Crystal; Space group; System; Functional; Result
(100)-oriented InBiBa2S5 surface; Cmc21; InBiBa2S5-terminated, with InBiBa2S5 beneath, from the bulk band edges; HSE; E_vac − E_CBM 3.00 eV
monolayer zirconium triselenide stacked on monolayer hafnium nitride bromide; -; -; r2SCAN+rVV10 with HSE06 band edges; conduction band lineup (top layer measured from the bottom layer) -0.543 eV